Computed values

When Ti3Co2Cu2 (space group I4/mmm, #139) (pressurized to 12 GPa) is calculated with WC, the magnetization M is 0.00 μB/atom. We ran r²SCAN+U on manganic phosphate (space group C2/c, #15) and found that its magnetization M is 0.67 μB/atom. We ran r2SCAN meta-GGA on YCoGa (space group Pnma, #62) and found that its magnetization M is 0.00 μB/atom. When Mn3Pb (space group Pm-3m) is calculated with HISS (remark: not the ground state), the magnetization M is 3.44 μB/atom. We ran r²SCAN+U on RbSrNpCl6 (space group P-31c) and found that its magnetization M is 0.44 μB/atom. When KGdZn2Ge2 (space group P6_3/mmc, #194) is calculated with r2SCAN meta-GGA (remark: the magnetic order is undecided), the magnetization M is 0.00 μB/atom. We ran r²SCAN+U on HgMnF6 (space group R-3, #148) and found that its magnetization M is 0.38 μB/atom. We ran r2SCAN meta-GGA on La2AlWN5 (space group C2/m) and found that its magnetization M is 0.00 μB/atom.